Calculated properties

Mn<sub>4</sub>FePtNi<sub>4</sub> (space group No. 99) by HSE06 (remark: another spin order may be lower) -> total spin moment 23.16 μB per formula unit
CaPt<sub>2</sub>B<sub>2</sub> (space group No. 12) by PBEsol -> total spin moment 0.00 μB per formula unit